compound  space group  theory  remark  result
Y2Pt3AgSi4  P-4m2  DFT (r2SCAN)  -  plasma energy 5.17 eV; RMS Fermi velocity 7.32 ×10⁵ m/s; ρλ 13.7 ×10⁻¹⁶ Ω m²; lowest plasma frequency ω_p 4.02 eV; highest plasma frequency ω_p in any direction 5.65 eV; ρλ product along the best axis 11.6 ×10⁻¹⁶ Ω m²
La3Pd9PtB2  P-3m1  DFT (r2SCAN)  -  ρλ product along the least favorable axis 31.7 ×10⁻¹⁶ Ω m²
K2Zn3ScF12  R-3m  DFT (r2SCAN)  -  absolute value of eQV_zz/h at the zinc nucleus 11.1 MHz; Zn NQR frequency ν_NQR (highest line) 3.19 MHz; main component V_zz of the EFG tensor at Sc 1.54 ×10²¹ V/m²; quadrupole asymmetry parameter for scandium 0.00; absolute value of eQV_zz/h at the scandium nucleus 8.20 MHz; Sc NQR frequency ν_NQR (highest line) 1.76 MHz
O3-type NaVS2  -  r2SCAN with spin–orbit coupling  -  μ₀M_spin 0.32 T
ZrS2  R-3m  r2SCAN with spin–orbit coupling  The undoped crystal's own electrons and holes change the coefficient by 10 μV/K or more up to 10¹⁸ per cm³ at 900 K, and the second set's often at heavier doping and lower temperature too. Those values hang on the gap, and on giving electrons and holes the same relaxation time. r2SCAN usually makes a gap too narrow. HSE06 gives these bands a gap of 1.58 eV  intrinsic Seebeck coefficient at 600 K with DOS scattering -469 μV/K; intrinsic Seebeck coefficient at 900 K with DOS scattering -279 μV/K
NaMn(SO4)2  C2/m  r2SCAN+U  -  ΔH_f -1.80 eV per atom
Tb2O3  Ia-3  DFT (r2SCAN)  -  electron effective mass 0.52 m₀
ScCoPdGa  F-43m  DFT (r2SCAN)  -  logarithmic volume derivative of the magnetic moment 0.92; inverse volume compressibility 133 GPa